PET-OMat-S (machine-learned potential) run on iron cobalt platinum boride Fe2CoPtB4 (Pm) finished: cell volume (8 atoms) = 69.04 Å³
PBE run on B1 indium mononitride finished: cell volume (8 atoms) = 103.8 Å³
MACE-MPA-0 (machine-learned potential) run on intermetallic Pt4Cu (I4/mmm) finished: cell volume = 149.7 Å³, number of formula units Z = 2
r²SCAN+D3(BJ) run on C3H6N10O3 (P1) finished: cell volume = 202.8 Å³, number of formula units Z = 1
r²SCAN run on palladium indium antimonide Pd6InSb (P-6m2) finished: cell volume (8 atoms) = 128.4 Å³
PET-OMat-S (machine-learned potential) run on MnFePtNi5 (Amm2) finished: cell volume = 189.9 Å³, number of atoms in the cell = 16, volume per atom = 11.87 Å³
PBEsol run on CdPo (cadmium polonide) (F-43m) finished: cell volume = 299.1 Å³, number of formula units Z = 4
optPBE-vdW run on magnesium thallium nitride Mg6Tl2N (Fm-3m) finished: cell volume = 712.2 Å³, number of atoms in the cell = 36